Calculated properties

Sc₂Zr₂BiSb in I4mm by PET-OMat-S (machine-learned potential) => conventional cell volume 285.4 Å³, number of atoms in the cell 12
MgZnTe₂ in P3m1 by SevenNet-l3i5 (machine-learned potential) => cell volume (16 atoms) 513.9 Å³
CsLiGd₂S₄ in Cmcm by r2SCAN+rVV10 => volume of the unit cell 801.6 Å³, number of atoms in the cell 32
Mg₄SeTe₃ in I4̄2m by PBEsol => conventional cell volume (16 atoms) 502.7 Å³, volume per atom 31.42 Å³